Calculated properties

Calculations on rhombohedral Cs₃Rb₂CuSb₂ (cesium rubidium copper antimonide) (R3̄m, #166) with SevenNet-0+D3(BJ) (machine-learned potential) yield a unit-cell volume (hexagonal axes, Z = 3) of 940.5 Å³ and a volume per atom of 39.19 Å³. With BEEF-vdW, we obtain for tetragonal EuAgSeF (P4/nmm, #129) a unit-cell volume of 167.2 Å³ and a number of formula units Z of 2. Calculations on Li3WO3F3 (R3) with DFT-r2SCAN yield a unit-cell volume (hexagonal axes, Z = 3) of 307.0 Å³. With DFT-r2SCAN, we obtain for L21 Rh₂CuSn a unit-cell volume (Z = 4) of 233.0 Å³ and a volume per atom of 14.56 Å³. With DFT-PBE, we obtain for TaP (I41md) a unit-cell volume of 127.1 Å³ and a number of atoms in the cell of 8. With DFT-PBEsol, we obtain for orthorhombic Ba₃Ho₂P₄S₁₆ (Pbcn, #60) a unit-cell volume of 2403 Å³ and a number of atoms in the cell of 100. Calculations on monoclinic Al(H₂PO₂)₃ (C2/c, #15) with DFT-r2SCAN yield a unit-cell volume (Z = 4) of 700.2 Å³. Calculations on Rb2MnVF6 (P-6m2) with r²SCAN+U yield a unit-cell volume of 316.6 Å³ and a number of formula units Z of 2. Calculations on tetragonal Be₁₂Pt intermetallic (I4/mmm, #139) with DFT-PBE yield a unit-cell volume (26 atoms) of 219.6 Å³. Calculations on rhombohedral ScB₂N₃ (R3̄c, #167) with vdW-DF2 yield a unit-cell volume (hexagonal axes) of 398.0 Å³, a number of atoms in the cell of 36 and a volume per atom of 11.06 Å³. With DFT-r2SCAN, we obtain for Ga2Al2Sb2O9 (Pbam) a unit-cell volume of 364.2 Å³ and a number of formula units Z of 2. With DFT-HSE06, we obtain for tetragonal RaCd₂P₂ (radium cadmium phosphide) (I4/mmm, #139) a unit-cell volume of 257.1 Å³ and a number of formula units Z of 2. Calculations on orthorhombic PbSi₄C (Imm2, #44) with r²SCAN+SOC yield a unit-cell volume of 230.2 Å³ and a number of atoms in the cell of 12. With DFT-PBEsol, we obtain for NaCl-type CsF a unit-cell volume of 210.0 Å³ and a number of formula units Z of 4. With DFT-HSE06, we obtain for InGa3N4 (Pmm2) a unit-cell volume of 98.41 Å³ and a number of formula units Z of 1. Calculations on rhombohedral Mn₅Ge₃O₁₂ (R3, #146) with r²SCAN+rVV10 yield a unit-cell volume (hexagonal axes) of 613.2 Å³ and a number of formula units Z of 3. Calculations on orthorhombic YPd₄HgCd intermetallic (Cmmm, #65) with DFT-r2SCAN yield a unit-cell volume (Z = 4) of 493.4 Å³. Calculations on CsLiZnSe2 (I-4m2) with DFT-r2SCAN yield a unit-cell volume of 260.2 Å³ and a number of atoms in the cell of 10. Calculations on trigonal Cs₃Bi₂I₆Cl₃ (P3̄m1, #164) with r²SCANh yield a unit-cell volume (14 atoms) of 607.2 Å³. With DFT-HSE06, we obtain for Zr3TiSe8 (Imm2) a unit-cell volume (48 atoms) of 1225 Å³. Calculations on U2Zr (P6/mmm) with PET-MAD-S 1.6 (machine-learned potential) yield a unit-cell volume (3 atoms) of 62.28 Å³. Calculations on rhombohedral ScRh₃Si₇ (scandium rhodium silicide) (R3̄c, #167) with DFT-r2SCAN yield a unit-cell volume (hexagonal axes, 66 atoms) of 962.9 Å³. With DFT-r2SCAN, we obtain for tetragonal NaPbSb (sodium lead antimonide) (P4/nmm, #129) a unit-cell volume (6 atoms) of 205.2 Å³. Calculations on orthorhombic CO₂ (Pbcn, #60) with SCAN+rVV10 yield a unit-cell volume of 158.3 Å³ and a number of atoms in the cell of 12.